cesium copper lead fluoride (Cs2CuPbF6) (Fm-3m) / TM (remark: other calculations of this phase find no net moment) / magnetic moment: 1.0 μB per formula unit
intermetallic Ta7V6 (R-3m) / DFT-PBEsol / total magnetic moment: 0.00 μB/formula unit
zinc gallium chromium selenide (Zn2GaCr3Se8) (R-3m) / DFT-r2SCAN / net moment: 0.00 μB/formula unit
NaFeF6 (R-3) / DFT-PBEsol / magnetic moment per formula unit: 3.00 μB
titanium beryllium carbide (Ti3BeC) (Pm-3m) / DFT-r2SCAN / net magnetic moment per formula unit: 0.00 μB
intermetallic VRuCoAl (P4mm) / DFT-PBEsol (remark: another spin order may be lower) / magnetic moment: 1.0 μB/formula unit
lithium nickel chloride (Li5NiCl8) (Cmmm) / r2SCAN+U / total magnetic moment: 1.00 μB per formula unit
K2Pb2Ge2O7 (P-3) / r2SCAN+rVV10 / net magnetic moment: 0.00 μB per formula unit